Crystal & Space group & Method & Result \\
\hline
KGeO(PO4) & Pna21 & r²SCAN & number of 3p electrons per phosphorus atom in filled states 1.1; phosphorus 3p band centre (filled states only, valence band top at zero) -5.48 eV; number of 2p electrons per oxygen atom in filled states 5.1; oxygen 2p band centre (filled states only, valence band top at zero) -2.87 eV \\
C$_{11}$H$_9$CuN$_2$O$_6$P & P-1, No. 2 & r2SCAN+rVV10 & number of 2p electrons per nitrogen atom in filled states 3.5; nitrogen 2p band centre (filled states only, valence band top at zero) -5.11 eV; number of 1s electrons per hydrogen atom in filled states 0.6; hydrogen 1s band centre (filled states only, valence band top at zero) -6.53 eV; number of 3d electrons per copper atom in filled states 9.2; copper 3d band centre (filled states only, valence band top at zero) -2.06 eV \\
CrMnAs & F-43m & r²SCAN & number of 3d electrons per chromium atom in filled states 4.9; Cr 3d-band center vs. E$_F$ (occupied states) -2.14 eV; number of 3d electrons per manganese atom in filled states 5.7; Mn 3d-band center vs. E$_F$ (occupied states) -3.02 eV; number of 4s electrons per arsenic atom in filled states 1.7; As 4s-band center vs. E$_F$ (occupied states) -11.74 eV \\
Mg$_4$AgAu$_2$ & R-3m, No. 166 & r²SCAN & number of 4d electrons per silver atom in filled states 9.9; Ag 4d-band center vs. E$_F$ (occupied states) -5.42 eV; number of 5d electrons per gold atom in filled states 9.8; Au 5d-band center vs. E$_F$ (occupied states) -5.19 eV \\
CaCm$_2$H$_8$ & Immm, No. 71 & r²SCAN & occupation number n_6d per Cm atom 2.2; occupied Cm 6d band center relative to the VBM -4.23 eV; occupation number n_5f per Cm atom 7.1; occupied Cm 5f band center relative to the VBM -3.52 eV; number of 1s electrons per hydrogen atom in filled states 1.2; hydrogen 1s band centre (filled states only, valence band top at zero) -4.28 eV \\
Bi$_4$SnS$_7$ & P2$_1$/m, No. 11 & r2SCAN+rVV10 & number of 3p electrons per sulfur atom in filled states 4.6; sulfur 3p band centre (filled states only, valence band top at zero) -2.66 eV \\
Ag$_3$SeS & P-1, No. 2 & r²SCAN & number of 4d electrons per silver atom in filled states 9.7; Ag 4d-band center vs. E$_F$ (occupied states) -3.93 eV; number of 4p electrons per selenium atom in filled states 4.8; Se 4p-band center vs. E$_F$ (occupied states) -3.12 eV; number of 3p electrons per sulfur atom in filled states 4.8; S 3p-band center vs. E$_F$ (occupied states) -3.20 eV \\
Ba$_2$YUO$_6$ & I4/m, No. 87 & r2SCAN+U & number of 5f electrons per uranium atom in filled states 2.6; uranium 5f band centre (filled states only, valence band top at zero) -1.61 eV; number of 2p electrons per oxygen atom in filled states 4.9; oxygen 2p band centre (filled states only, valence band top at zero) -2.82 eV \\
C24H14N2 & P21 & r2SCAN+rVV10 & number of 2p electrons per carbon atom in filled states 2.8; carbon 2p band centre (filled states only, valence band top at zero) -4.56 eV; number of 1s electrons per hydrogen atom in filled states 0.7; hydrogen 1s band centre (filled states only, valence band top at zero) -5.95 eV; number of 2p electrons per nitrogen atom in filled states 3.5; nitrogen 2p band centre (filled states only, valence band top at zero) -3.75 eV \\
CaYZnIn & F-43m, No. 216 & r²SCAN & number of 5p electrons per indium atom in filled states 3.1; In 5p-band center vs. E$_F$ (occupied states) -1.74 eV \\
CaMg$_6$Ga & Amm2, No. 38 & r²SCAN & number of 4s electrons per gallium atom in filled states 1.8; Ga 4s-band center vs. E$_F$ (occupied states) -5.94 eV; number of 4p electrons per gallium atom in filled states 3.5; Ga 4p-band center vs. E$_F$ (occupied states) -2.16 eV \\
FrBa$_2$Co$_2$F$_9$ & R3m, No. 160 & r2SCAN+U & number of 5p electrons per barium atom in filled states 6.0; barium 5p band centre (filled states only, valence band top at zero) -10.96 eV; number of 3d electrons per cobalt atom in filled states 7.1; cobalt 3d band centre (filled states only, valence band top at zero) -2.12 eV; number of 2p electrons per fluorine atom in filled states 5.8; fluorine 2p band centre (filled states only, valence band top at zero) -3.34 eV \\
Rb$_4$Sr$_2$TiAs$_4$ & Cc, No. 9 & r2SCAN+rVV10 & number of 4p electrons per rubidium atom in filled states 6.0; rubidium 4p band centre (filled states only, valence band top at zero) -11.86 eV; number of 3d electrons per titanium atom in filled states 2.7; titanium 3d band centre (filled states only, valence band top at zero) -1.18 eV; number of 4s electrons per arsenic atom in filled states 1.7; arsenic 4s band centre (filled states only, valence band top at zero) -9.11 eV \\
NiAlAm$_3$S$_7$ & P6$_3$, No. 173 & r²SCAN & number of 3d electrons per nickel atom in filled states 8.5; nickel 3d band centre (filled states only, valence band top at zero) -2.57 eV; number of 3p electrons per aluminum atom in filled states 1.6; number of 6d electrons per americium atom in filled states 1.9; number of 5f electrons per americium atom in filled states 6.4; americium 5f band centre (filled states only, valence band top at zero) -0.82 eV \\
TiPdAuAl & F-43m, No. 216 & r²SCAN & number of 3p electrons per aluminum atom in filled states 2.6; Al 3p-band center vs. E$_F$ (occupied states) -3.68 eV \\
Ba$_2$Pd$_3$AgIn$_4$ & P-4m2, No. 115 & r²SCAN & number of 5p electrons per barium atom in filled states 6.0; Ba 5p-band center vs. E$_F$ (occupied states) -13.72 eV; number of 4d electrons per palladium atom in filled states 9.4; Pd 4d-band center vs. E$_F$ (occupied states) -2.87 eV; number of 4d electrons per silver atom in filled states 9.8; Ag 4d-band center vs. E$_F$ (occupied states) -5.22 eV \\
La$_6$Mg$_5$Ga & Cmmm, No. 65 & r²SCAN & number of 5d electrons per lanthanum atom in filled states 2.6; La 5d-band center vs. E$_F$ (occupied states) -1.19 eV; number of 4f electrons per lanthanum atom in filled states 0.1; La 4f-band center vs. E$_F$ (occupied states) -0.69 eV; number of 4s electrons per gallium atom in filled states 1.3; Ga 4s-band center vs. E$_F$ (occupied states) -5.87 eV \\
MoRhP & P-62m, No. 189 & r²SCAN & number of 4d electrons per molybdenum atom in filled states 5.4; Mo 4d-band center vs. E$_F$ (occupied states) -2.70 eV; number of 4d electrons per rhodium atom in filled states 8.1; Rh 4d-band center vs. E$_F$ (occupied states) -3.80 eV; number of 3p electrons per phosphorus atom in filled states 3.4; P 3p-band center vs. E$_F$ (occupied states) -5.63 eV \\
TiVSnC & P-3m1, No. 164 & r²SCAN & number of 3d electrons per titanium atom in filled states 2.8; Ti 3d-band center vs. E$_F$ (occupied states) -2.68 eV; number of 3d electrons per vanadium atom in filled states 3.9; V 3d-band center vs. E$_F$ (occupied states) -2.56 eV; number of 5s electrons per tin atom in filled states 1.4; Sn 5s-band center vs. E$_F$ (occupied states) -7.90 eV \\
C7H13FeNO9 & P-1 & r2SCAN+U+rVV10 & number of 2p electrons per nitrogen atom in filled states 3.3; nitrogen 2p band centre (filled states only, valence band top at zero) -5.50 eV; number of 1s electrons per hydrogen atom in filled states 0.4; hydrogen 1s band centre (filled states only, valence band top at zero) -8.03 eV; number of 3d electrons per iron atom in filled states 6.1; iron 3d band centre (filled states only, valence band top at zero) -3.33 eV \\
C18H18O2 & P-1 & r2SCAN+rVV10 & number of 2p electrons per carbon atom in filled states 2.9; carbon 2p band centre (filled states only, valence band top at zero) -4.13 eV; number of 1s electrons per hydrogen atom in filled states 0.7; hydrogen 1s band centre (filled states only, valence band top at zero) -5.10 eV; number of 2p electrons per oxygen atom in filled states 4.6; oxygen 2p band centre (filled states only, valence band top at zero) -4.39 eV \\
SrNb$_2$O$_6$ & P-31m, No. 162 & r²SCAN & number of 4d electrons per niobium atom in filled states 2.5; niobium 4d band centre (filled states only, valence band top at zero) -3.33 eV; number of 2p electrons per oxygen atom in filled states 4.9; oxygen 2p band centre (filled states only, valence band top at zero) -1.76 eV \\
Ba$_2$Ag$_3$InGe$_4$ & P-4m2, No. 115 & r²SCAN & number of 5p electrons per indium atom in filled states 2.1; In 5p-band center vs. E$_F$ (occupied states) -3.95 eV; number of 4s electrons per germanium atom in filled states 1.6; Ge 4s-band center vs. E$_F$ (occupied states) -8.17 eV; number of 4p electrons per germanium atom in filled states 3.3; Ge 4p-band center vs. E$_F$ (occupied states) -2.44 eV \\
Ba$_4$Ga$_2$O & P2$_1$/m, No. 11 & r2SCAN+rVV10 & number of 2p electrons per oxygen atom in filled states 5.2; O 2p-band center vs. E$_F$ (occupied states) -3.90 eV \\